Crystal, Symmetry, Case, Functional, Remark, Result, expt.
cobalt nitride (Co4N), "Pm-3m, #221", uniaxially strained by +2% along [111], PBEsol, -, lowest optical phonon at the zone centre (negative if imaginary) 101.6 cm⁻¹, -
tantalum niobium nitride (TaNb2N), "C2/m, #12", -, r2SCAN, -, lowest optical phonon at the zone centre (negative if imaginary) 130.2 cm⁻¹, -
BaCuZn3 intermetallic, "I4mm, #107", -, PET-OMAD-S (machine-learned potential), doubtful: it relaxed to a cell whose proportions differ from the given one's by over 8%, lowest optical phonon at the zone centre (negative if imaginary) 63.92 cm⁻¹, -
HfZrV2Ge2, I4mm, -, HSE06, -, lowest optical phonon at the zone centre (negative if imaginary) 116.0 cm⁻¹, -
Cd4SeTe3, "Pm, #6", -1.5% isotropic strain within the (001) plane, PET-OMAD-S (machine-learned potential), -, lowest optical phonon at the zone centre (negative if imaginary) 23.37 cm⁻¹, -
Mg2Hg2Se3Te, "R3m, #160", in the Cd2Hg2Se3Te lattice, PET-OMAD-S (machine-learned potential), -, lowest optical phonon at the zone centre (negative if imaginary) 19.02 cm⁻¹, -
Cd9Li, P4/mmm, on the lattice of Ag9Li, MACE-MPA-0 (machine-learned potential), -, lowest optical phonon at the zone centre (negative if imaginary) 26.11 cm⁻¹, -
Cu3AsS4, P-43m, at 0.5 GPa, r2SCAN, doubtful, lowest optical phonon at the zone centre (negative if imaginary) 79.19 cm⁻¹, -
calcium zinc oxide (CaZnO2), "I4_1/amd, #141", -, SevenNet-0 (machine-learned potential), -, lowest optical phonon at the zone centre (negative if imaginary) -117.3 cm⁻¹, -
strontium lead tin telluride (SrPb2SnTe4), "P4/mmm, #123", -, PET-OMat-S (machine-learned potential), -, lowest optical phonon at the zone centre (negative if imaginary) -43.54 cm⁻¹, -
AlGa3Se4F4, "P3m1, #156", -, r2SCAN+D3(BJ), -, lowest optical phonon at the zone centre (negative if imaginary) 59.39 cm⁻¹; mean electronic relative permittivity 4.218; long-wavelength refractive index (mean over directions) 2.054; birefringence (extraordinary less ordinary index) -0.537, -
Rb5AuI4, I4/mmm, "+1.5% biaxial strain in the (001) plane, other dimensions held", r2SCAN, -, lowest optical phonon at the zone centre (negative if imaginary) 13.92 cm⁻¹; mean electronic relative permittivity 2.748; long-wavelength refractive index (mean over directions) 1.658; birefringence (extraordinary less ordinary index) -0.001, -
In4Al2P3Sb3, P3m1, "+1.6% uniaxial strain along [11-20], other dimensions held", MACE-MPA-0 (machine-learned potential), -, lowest optical phonon at the zone centre (negative if imaginary) 26.42 cm⁻¹, -
BaSrPF, "P4/nmm, #129", -, PET-MAD-S 1.6 (machine-learned potential), -, lowest optical phonon at the zone centre (negative if imaginary) 33.74 cm⁻¹, -
Tl3AsSe3, R3m, -, r2SCAN, -, lowest optical phonon at the zone centre (negative if imaginary) 18.88 cm⁻¹, -
A15 V3Sn, -, uniaxially strained by -1.5% along [110], GAM, -, lowest optical phonon at the zone centre (negative if imaginary) 106.3 cm⁻¹, -
MoPt4, I4/m, -0.5% biaxial strain in the (001) plane, r2SCAN, -, lowest optical phonon at the zone centre (negative if imaginary) 114.8 cm⁻¹, -
calcium magnesium oxide (Ca3MgO4), "Cmmm, #65", uniaxially strained by -1.6% along [001], r2SCAN+D3(BJ), -, lowest optical phonon at the zone centre (negative if imaginary) 164.1 cm⁻¹; mean electronic relative permittivity 3.483; long-wavelength refractive index (mean over directions) 1.866, -
ferroelectric LiNbO3, "R3c, #161", "(11-20) in-plane biaxial strain of +1%, no out-of-plane cell relaxation", PET-OMat-S (machine-learned potential), -, lowest optical phonon at the zone centre (negative if imaginary) 138.8 cm⁻¹, -
B19 TiPd, -, shear strain of +3.38% between the [001] and [100] directions, HSE06, -, lowest optical phonon at the zone centre (negative if imaginary) 81.68 cm⁻¹, -
barium strontium chloride (BaSrCl4), "P4/mmm, #123", -, PBEsol, -, lowest optical phonon at the zone centre (negative if imaginary) 71.19 cm⁻¹; mean electronic relative permittivity 3.037; long-wavelength refractive index (mean over directions) 1.742; birefringence (extraordinary less ordinary index) 0.005, -
La2Ge2Se, "R-3m, #166", at 6 gigapascals, PBEsol, -, lowest optical phonon at the zone centre (negative if imaginary) 110.8 cm⁻¹, -
Hg2Mg3Se5, R3m, -, SevenNet-0 (machine-learned potential), -, lowest optical phonon at the zone centre (negative if imaginary) 19.18 cm⁻¹, -
CoNi3GeSi3, "R3, #146", -, PBEsol, -, lowest optical phonon at the zone centre (negative if imaginary) 129.4 cm⁻¹, -
strontium cadmium oxide (SrCd3O4), "Pm-3m, #221", in the Cd3HgO4 lattice, PET-MAD-S 1.6 (machine-learned potential), -, lowest optical phonon at the zone centre (negative if imaginary) 98.60 cm⁻¹, -
cadmium gallium bismuth sulfide (CdGa4Bi4S), "R3m, #160", -, PBEsol, -, lowest optical phonon at the zone centre (negative if imaginary) 21.48 cm⁻¹, -
In4GaNAs4, "I-4, #82", -, r2SCAN, -, lowest optical phonon at the zone centre (negative if imaginary) 63.32 cm⁻¹, -
Cu2GaPSe4, "I-42m, #121", in the Cu2GaAsSe4 lattice, r2SCAN, -, lowest optical phonon at the zone centre (negative if imaginary) 46.06 cm⁻¹, -
In4SiGe3P4, "Cm, #8", -, PET-MAD-S 1.6 (machine-learned potential), -, lowest optical phonon at the zone centre (negative if imaginary) 49.98 cm⁻¹, -
CaNiSn3 intermetallic, "I4mm, #107", -, PBEsol, -, lowest optical phonon at the zone centre (negative if imaginary) 61.90 cm⁻¹; resistivity from phonons at 300 K (in the basal plane) 22.66 μΩ cm; resistivity from phonons at 300 K (along c) 28.59 μΩ cm; electron-phonon coupling constant λ 0.377; electrons' mean free path at 300 K 8.589 nm, -
IrAg2CuAl4 intermetallic, "P3m1, #156", uniaxially strained by +0.8% along [11-20], r2SCAN, -, lowest optical phonon at the zone centre (negative if imaginary) 40.89 cm⁻¹, -
RbB2NbO6, "R-3, #148", in the KB2NbO6 lattice, PBEsol, -, lowest optical phonon at the zone centre (negative if imaginary) 94.65 cm⁻¹; mean electronic relative permittivity 3.752; long-wavelength refractive index (mean over directions) 1.937; birefringence (extraordinary less ordinary index) -0.342, "unstrained RbB2NbO6 (phase not stated): refractive index = 1.802 (at 589 nm, greatest principal value)"